Simulation summary

EuGeSbO₆ in P312, trigonal / r2SCAN / magnitude of the Eu spin magnetic moment with spin-orbit coupling: 5.94 μB / net spin moment with SOC: 5.98 μB per formula unit
Cs₃Ce₂AcTe₆ in C2/m, monoclinic / r2SCAN+rVV10 / magnitude of the Ce spin magnetic moment with spin-orbit coupling: 1.04 μB